First-principles data

compound  space group  theory  result
Fe1 Mn8 Nb3  P3m1  r2SCAN meta-GGA  niobium 4d occupation number per atom 4.4; centroid of the occupied Nb 4d PDOS (E_F = 0) -2.09 eV; manganese 3d occupation number per atom 5.7; centroid of the occupied Mn 3d PDOS (E_F = 0) -2.67 eV; iron 3d occupation number per atom 6.5; centroid of the occupied Fe 3d PDOS (E_F = 0) -3.05 eV
Y4CO  P2/m  r2SCAN+rVV10  yttrium 4d occupation number per atom 1.9; centroid of the occupied Y 4d PDOS (E_F = 0) -1.84 eV; carbon 2p occupation number per atom 3.3; centroid of the occupied C 2p PDOS (E_F = 0) -2.26 eV; oxygen 2p occupation number per atom 4.9; centroid of the occupied O 2p PDOS (E_F = 0) -5.79 eV
Ir1 Ni3 Si2  Pmc21  r2SCAN meta-GGA  nickel 3d occupation number per atom 8.9; centroid of the occupied Ni 3d PDOS (E_F = 0) -2.35 eV; iridium 5d occupation number per atom 8.2; centroid of the occupied Ir 5d PDOS (E_F = 0) -3.73 eV; silicon 3p occupation number per atom 3.0; centroid of the occupied Si 3p PDOS (E_F = 0) -5.11 eV
Ag1 Al4 Y2 Zn3  P-4m2  r2SCAN meta-GGA  yttrium 4d occupation number per atom 2.3; centroid of the occupied Y 4d PDOS (E_F = 0) -2.04 eV; silver 4d occupation number per atom 9.7; centroid of the occupied Ag 4d PDOS (E_F = 0) -5.66 eV; zinc 3d occupation number per atom 9.9; centroid of the occupied Zn 3d PDOS (E_F = 0) -7.75 eV
Bi1 O6 Pt3  Cmmm  r2SCAN meta-GGA  bismuth 6s occupation number per atom 1.8; centroid of the occupied Bi 6s PDOS (E_F = 0) -10.21 eV; bismuth 6p occupation number per atom 1.3; centroid of the occupied Bi 6p PDOS (E_F = 0) -5.55 eV; platinum 5d occupation number per atom 8.0; centroid of the occupied Pt 5d PDOS (E_F = 0) -3.85 eV
CaNi2Zn2  I4/mmm  r2SCAN meta-GGA  nickel 3d occupation number per atom 9.1; centroid of the occupied Ni 3d PDOS (E_F = 0) -1.51 eV; zinc 3d occupation number per atom 10; centroid of the occupied Zn 3d PDOS (E_F = 0) -7.21 eV
La12Ni6In  Im-3  r2SCAN meta-GGA  indium 5s occupation number per atom 1.3; centroid of the occupied In 5s PDOS (E_F = 0) -5.37 eV; indium 5p occupation number per atom 2.2; centroid of the occupied In 5p PDOS (E_F = 0) -1.25 eV
Cu1 Pd6 Ti1  P4/mmm  r2SCAN meta-GGA  titanium 3d occupation number per atom 2.6; centroid of the occupied Ti 3d PDOS (E_F = 0) -2.57 eV; palladium 4d occupation number per atom 9.3; centroid of the occupied Pd 4d PDOS (E_F = 0) -2.87 eV; copper 3d occupation number per atom 9.8; centroid of the occupied Cu 3d PDOS (E_F = 0) -2.08 eV
Cs1 Ge1 S5 Ta1  P-1  r2SCAN+rVV10  sulfur 3p occupation number per atom 4.6; VBM-referenced center of mass of the occupied S 3p partial DOS -2.04 eV
Ga2 Y3 Zn3  Cmcm  r2SCAN meta-GGA  yttrium 4d occupation number per atom 2.2; centroid of the occupied Y 4d PDOS (E_F = 0) -1.94 eV; zinc 3d occupation number per atom 9.9; centroid of the occupied Zn 3d PDOS (E_F = 0) -7.36 eV; gallium 4s occupation number per atom 1.3; centroid of the occupied Ga 4s PDOS (E_F = 0) -6.62 eV
Ag6 Ge2 O7  P21  r2SCAN meta-GGA  oxygen 2p occupation number per atom 5.0; VBM-referenced center of mass of the occupied O 2p partial DOS -3.80 eV
Ga1 O3 Sc1  P63cm  r2SCAN meta-GGA  scandium 3d occupation number per atom 1.1; VBM-referenced center of mass of the occupied Sc 3d partial DOS -2.15 eV; gallium 4s occupation number per atom 0.5; VBM-referenced center of mass of the occupied Ga 4s partial DOS -5.65 eV; gallium 4p occupation number per atom 0.7; VBM-referenced center of mass of the occupied Ga 4p partial DOS -3.57 eV
ScCoSn  Cmcm  r2SCAN meta-GGA  scandium 3d occupation number per atom 2.0; centroid of the occupied Sc 3d PDOS (E_F = 0) -1.91 eV; cobalt 3d occupation number per atom 7.9; centroid of the occupied Co 3d PDOS (E_F = 0) -1.82 eV; tin 5s occupation number per atom 1.4; centroid of the occupied Sn 5s PDOS (E_F = 0) -8.00 eV
Ba1 In4 Rh1  Cmcm  r2SCAN meta-GGA  indium 5p occupation number per atom 2.1; centroid of the occupied In 5p PDOS (E_F = 0) -2.55 eV
F6 Fr2 Yb1  P-62m  r2SCAN meta-GGA  ytterbium 5d occupation number per atom 1.0; centroid of the occupied Yb 5d PDOS (E_F = 0) -2.47 eV; ytterbium 4f occupation number per atom 12.7; centroid of the occupied Yb 4f PDOS (E_F = 0) -1.91 eV; fluorine 2p occupation number per atom 5.6; centroid of the occupied F 2p PDOS (E_F = 0) -1.42 eV
Mg2RhGe2  C2/m  r2SCAN meta-GGA  rhodium 4d occupation number per atom 8.6; centroid of the occupied Rh 4d PDOS (E_F = 0) -2.88 eV; germanium 4s occupation number per atom 1.6; centroid of the occupied Ge 4s PDOS (E_F = 0) -8.96 eV; germanium 4p occupation number per atom 3.4; centroid of the occupied Ge 4p PDOS (E_F = 0) -3.39 eV